intermetallic GdCoIn₅ in P4/mmm, No. 123
functional: LDA+U
remark: other calculations of this phase find no net moment
total magnetic moment: 7.07 μB per formula unit

Mn8Al3B6 in Cmmm
functional: DFT (r2SCAN)
remark: the magnetic order is undecided
net moment: 0.00 μB per formula unit